Compound, Space group, Functional, Result
orthorhombic CrGe2SeS2, #71, PET-OMat-S (machine-learned potential), cell volume 235.3 Å³; number of formula units Z 2
monoclinic MgPbSSe, #12, SevenNet-l3i5 (machine-learned potential), cell volume (16 atoms) 382.6 Å³
hexagonal LiAlSn, #186, DFT-r2SCAN, cell volume (Z = 2) 128.2 Å³
orthorhombic PbB4O7, #31, BLYP, cell volume 217.9 Å³; number of atoms in the cell 24
In2TiO5, Pnma, DFT-HSE06, cell volume 378.2 Å³; number of atoms in the cell 32
monoclinic BaMgCd4Sb4, #10, DFT-PBE, cell volume (10 atoms) 304.5 Å³
trigonal Sc2Bi2AsCl, #156, r²SCAN+rVV10, cell volume 315.9 Å³; number of atoms in the cell 12
cubic MgRhSb, #216, DFT-HSE06, cell volume 236.1 Å³; number of formula units Z 4; volume per atom 19.67 Å³
monoclinic Ta10CoIr, #12, SevenNet-l3i5 (machine-learned potential), cell volume 417.0 Å³; number of formula units Z 2
tetragonal MgBeZn2S4, #121, PET-OMat-S (machine-learned potential), cell volume (16 atoms) 307.8 Å³; volume per atom 19.24 Å³
triclinic Cs2Ge2ICl2Br3, #1, DFT (LDA), cell volume 314.3 Å³; number of formula units Z 1
monoclinic Ca5Cu2, #15, DFT-r2SCAN, cell volume 872.8 Å³; number of atoms in the cell 28
trigonal HgAu2ZnGa, #156, HSE03, cell volume (Z = 1) 97.88 Å³; volume per atom 19.58 Å³
rhombohedral Bi2Te3, #166, PBE+D3, "cell volume (hexagonal axes, Z = 3) 505.7 Å³"
FePt2, C2/m, DFT-r2SCAN, cell volume 174.1 Å³; number of formula units Z 4; volume per atom 14.51 Å³
V3Pd2H3, I4/mmm, DFT-PBE, cell volume 155.2 Å³; number of atoms in the cell 16; volume per atom 9.700 Å³